crystal & space group & case & theory & superconducting transition temperature from anisotropic Eliashberg theory in r2SCAN, including any correction for spin-orbit coupling [K] \\
\hline
VRh3 & Pm-3m & spin-orbit: if heavy & anisotropic Eliashberg theory in r2SCAN & 0.0 \\